VErO4 [I4_1/a] by DFT (r2SCAN) => strongest infrared line 748 cm-1, strongest infrared line's intensity 3362 km/mol, total infrared intensity 6166 km/mol, highest polar longitudinal frequency 920 cm-1
Zr2RhAl3 [R-3m], (10-11) surface by DFT (r2SCAN) => surface energy 1.8 J/m²
AcTl2K3O6 [C2/m] by DFT (r2SCAN) => calculated least direct gap 1.57 eV, calculated band gap with spin-orbit coupling 0.99 eV
Sn4Pd2La3 [C2/m] by DFT (r2SCAN) => interband ε2 (0.5 eV) 43, interband ε2 (0.75 eV) 26, interband ε2 (1 eV) 21, interband ε2 (1.25 eV) 20, interband ε2 (1.5 eV) 19, interband ε2 (2 eV) 18
IrV6As [Pm-3] by DFT (r2SCAN) => energy of formation -0.5 eV per atom
Fm-3m Li2Te(111) on P63/mmc WSe2(0001), fit 2 by r2SCAN+rVV10 with HSE06 band edges => valence offset (film less substrate) 0.597 eV, conduction offset (film less substrate) 2.10 eV
PtIr3 [R-3m] by DFT (r2SCAN) => calculated band gap 0.0 eV
InIrBa [C2/m] by DFT (r2SCAN) (remark: metallic, and in good metals electrons carry most of the heat) => bulk over shear modulus 1.99, longitudinal sound speed 2.91 km/s, transverse sound speed 1.60 km/s, mean sound speed 1.78 km/s, Debye temperature 173 K, minimum lattice thermal conductivity 0.36 W/(m K)
calcite-type VBO3(10-11) surface, terminated by a half-occupied layer of BO over O, from the bulk band edges by r2SCAN+U => surface electron affinity 5.0 eV
α-Si3N4, Ti substituting for Si, Wyckoff 6c, x = 0.08, y = 0.51, z = 0 by r2SCAN with HSE06 band edges => emission width at 300 K (hole capture at charge -1) 0.67 eV
Sr2IrO8H8 [P2_1/c] by DFT (r2SCAN) => electrons per atom (filled shells, Ir 5d) 6.7, band centre from the valence band top (filled shells, Ir 5d) -3.00 eV, electrons per atom (filled shells, O 2p) 5.1, band centre from the valence band top (filled shells, O 2p) -4.11 eV, electrons per atom (filled shells, H 1s) 0.3, band centre from the valence band top (filled shells, H 1s) -6.91 eV
InGaZnO4 [P2/m], Ge migration by the interstitial mechanism, ordered crystalline, charge +4 by hybrid DFT (HSE06) (remark: In r2SCAN a form with the displaced host atom further from the guest, or the host further rearranged, lies up to 0.9 eV below the lowest compact form) => migration barrier (along [0 1 0]) 1.28 eV